Calculated properties

HSE06 predicts that NaBeH3 (R-3c, rhombohedral) has a net magnetic moment of 0.00 μB per formula unit.